First-principles data

| crystal | space group | case | functional | remark | result |
|---|---|---|---|---|---|
| Y3GaSe2 | C2/m | temperature: 300, grain: 20 | r2SCAN meta-GGA | - | r2SCAN BTE 4ph share of heat-carrying phonon scattering at room temperature 12.6 %; phonon MFP at 50% of cumulative κL at room temperature from the Boltzmann transport equation with r2SCAN 34.0 nm |
| BaLaAlO4 | P2_12_12_1 | conduction-band electrons | HSE06 + SOC | - | Seebeck coefficient (1e+18 cm⁻³ doping, 600 K) -709 uV/K; Seebeck coefficient (1e+19 cm⁻³ doping, 600 K) -511 uV/K; Seebeck coefficient (1e+20 cm⁻³ doping, 600 K) -314 uV/K; Seebeck coefficient (1e+21 cm⁻³ doping, 600 K) -135 uV/K |
| Li3Cd2PtO6 | C2/m | - | r2SCAN meta-GGA | - | NN Li–O separation 2.00 Å; NN Pt–O separation 2.00 Å; NN Cd–O separation 2.30 Å |
| Cs4In4O7 | C2 | - | HSE06 hybrid DFT | - | calculated minimum vertical gap between the valence and conduction bands 2.73 eV |
| Li2Ac3OsO9 | P-3m1 | - | r2SCAN meta-GGA | - | n(O 2p) per atom summed over filled states 4.8; occupied O 2p band centre relative to EF -2.96 eV |
| Ra3ThTe7 | Imm2 | - | r²SCAN+rVV10 | - | shortest Te–Te distance 2.77 Å; NN Th–Te separation 3.18 Å; NN Ra–Te separation 3.55 Å |
| ZrTi4Ru5 | P4/mmm | - | r2SCAN meta-GGA | - | bare plasma frequency ωpl 4.37 eV; square root of the mean-square Fermi velocity 6.78 ×10⁵ m/s; ρ0 × λ 17.9 ×10⁻¹⁶ Ω m²; min. plasma freq. 4.06 eV; ωp,max 4.52 eV; ρ × λ (best axis) 17.1 ×10⁻¹⁶ Ω m² |
| GaAs3O9 | Cc | - | r2SCAN meta-GGA | - | αe 1.91; polaron binding energy for electrons 127 meV; conduction-band polaron mass 0.69 m0; Fröhlich α (holes) 6.16; mean energy of the longitudinal polar phonons 65 meV |
| GeP2 | Pa-3 | at 16 GPa | MACE-MPA-0 (machine-learned potential) | - | lowest Γ-point phonon frequency excluding acoustic modes (imaginary reported as negative) 103.5 1/cm |
| AgAu8Ga2 | C2/m | - | r2SCAN meta-GGA | - | bare plasma frequency ωpl 5.63 eV; square root of the mean-square Fermi velocity 9.47 ×10⁵ m/s; ρ0 × λ 15.7 ×10⁻¹⁶ Ω m²; min. plasma freq. 4.97 eV; ωp,max 6.49 eV; ρ × λ (best axis) 12.6 ×10⁻¹⁶ Ω m² |
| Cu2InAlTe4 | I-4 | N on Te's site, in the growth that favours it most | r²SCAN+rVV10 with HSE06 band edges | - | formation energy ΔEf with the Fermi level at the center of the bandgap 3.11 eV |
| Zr5Zn4Ga | P4/mmm | - | PET-MAD-S 1.6 (machine-learned potential) | - | stiffness matrix element C44 56.62 GPa; Poisson's ratio from the Hill-averaged bulk and shear moduli 0.378; longitudinal sound velocity vl (polycrystalline) 4.480 km/s; transverse sound velocity vt of the polycrystalline aggregate 1.982 km/s; Debye temperature from elastic wave velocities 252.2 K |
| ZrV2B2 | I4/mmm | - | r2SCAN meta-GGA | - | imaginary dielectric function ε2 (interband only) at 0.5 eV 49; imaginary dielectric function ε2 (interband only) at 0.75 eV 33; imaginary dielectric function ε2 (interband only) at 1 eV 26; imaginary dielectric function ε2 (interband only) at 1.25 eV 27; imaginary dielectric function ε2 (interband only) at 1.5 eV 20; imaginary dielectric function ε2 (interband only) at 2 eV 21 |
| In3AlP4 | I-42m | gap: HSE06, wavelength: 589, thickness: 500 | r²SCAN with independent particles and HSE06's gap, at long wavelengths | - | zero-frequency IPA refractive index n(0) 2.91; IPA birefringence Δn(0) in the static limit 0.010 |
| TaTcIrIn | P4_2/mmc | - | DFT (PBEsol) | - | calculated energy gap 0.00 eV |
| SnGe4C | P3m1 | - | PET-OMAD-S (machine-learned potential) | - | lowest Γ-point phonon frequency excluding acoustic modes (imaginary reported as negative) 44.61 1/cm |
| Tl3Zn2Cl2F5 | I4/mmm | - | HSE06 hybrid DFT | - | calculated minimum vertical gap between the valence and conduction bands 4.03 eV; calculated E_gap with SO coupling 3.54 eV; calculated direct gap Eg,dir with spin-orbit coupling included 3.83 eV |
| Cu2V2O7 | P-1 | - | r2SCAN meta-GGA | - | vibrational Helmholtz free energy at 50 K 72 meV atom⁻¹; vibrational Helmholtz free energy at 100 K 70 meV atom⁻¹; vibrational Helmholtz free energy at 200 K 60 meV atom⁻¹; vibrational Helmholtz free energy at 298 K 43 meV atom⁻¹; vibrational Helmholtz free energy at 600 K -44 meV atom⁻¹; vibrational Helmholtz free energy at 1000 K -214 meV atom⁻¹ |
| K3CeSb2O6 | P-3m1 | - | r²SCAN+U | - | E_above_hull 0.0 meV atom⁻¹; theoretical density 4.18 g/cc |
| CdHg7S3Te5 | P1 | - | HSE06 hybrid DFT | - | calculated electronic gap between occupied and empty levels 0.000 eV |
| Ti4FePd3 | P4/mmm | (110) surface, 4.0 Å film | r2SCAN meta-GGA | doubtful | electronic density of states near the Fermi level (within about 0.2 eV) 0.919 states/eV per atom; spin polarization ratio near the Fermi energy 17.66 %; largest single-site spin moment (m_max) 2.144 Bohr magnetons |
| LiNb4O6 | Pmmm | - | r2SCAN meta-GGA | - | principal component of the electric field gradient at the lithium site 0.29 ×10²¹ V/m²; EFG asymmetry parameter η at the Li site 0.04; Li NQCC (absolute value) 0.281 MHz; highest pure quadrupole resonance frequency of lithium 0.140 MHz |
| InBi | P4/nmm | +3% biaxial strain in the (100) plane | MACE-MPA-0 (machine-learned potential) | without LO-TO splitting | ω_max(Γ) 113 1/cm |
| Sc4PtGa3 | P4/mmm | - | r2SCAN meta-GGA | - | resistivity × MFP, worst axis 38.6 ×10⁻¹⁶ Ω m² |
| calcite-type ScBO3 | - | B vacancy defect (VB) | r²SCAN with HSE06 band edges | - | number of unpaired electrons in the +2 charge state 1; number of unpaired electrons in the +1 charge state 0.00; number of unpaired electrons in the -2 charge state 1; number of unpaired electrons in the -3 charge state 0.00 |
| In2Se2S | C2/m | - | r²SCAN+rVV10 | - | conduction-band effective mass along b 0.15 m0; effective mass of electrons at an angle of 9° to the normal of the ab plane 0.16 m0; electron mass 9° off the a-axis 0.20 m0 |
| AlAs | F-43m | O migration by the interstitial mechanism, zinc-blende, charge -2 | r2SCAN meta-GGA | - | energy barrier for three-dimensional migration 2.49 eV |
| Sc8As4S3 | C2/m | - | r2SCAN meta-GGA | - | r2SCAN square-wire resistivity ρ (w = 8 nm, T = 300 K, any SOC correction included) 66.6 μΩ cm; Drude relaxation time at room temperature 12.5 fs; phonon contribution to the resistivity at 77 K from Ziman's formula with the r2SCAN functional and any spin-orbit coupling (SOC) correction 4.98 μΩ cm; r2SCAN plasma frequency 2.95 eV; temperature coefficient of the phonon-limited resistivity at room temperature (r2SCAN, with any spin-orbit correction) 0.384 % per K; maximum-to-minimum directional resistivity ratio from r2SCAN with any spin-orbit coupling correction 1.10 |
| (10-1) Ba2SnS4 surface | P2_1/c | outermost layer 2 S, subsurface S, from the bulk band edges | r²SCAN+rVV10 | - | surface electron affinity χ 3.68 eV |
| amorphous Hf57Si24Mg19 oxide | - | - | r²SCAN+rVV10 | a learned potential made the glass | optical relative permittivity ε_opt 3.62; total static dielectric constant 14.5 |
| TlHgIF2 | P2_1/m | - | HSE06 hybrid DFT | - | calculated minimum vertical gap between the valence and conduction bands 2.61 eV; calculated E_gap with SO coupling 2.09 eV; calculated direct gap Eg,dir with spin-orbit coupling included 2.38 eV |
| YOCl | R-3m | - | r²SCAN+rVV10 | - | mean force-constant self-term for Y 233 N/m; mean force-constant self-term for O 179 N/m; mean force-constant self-term for Cl 77 N/m |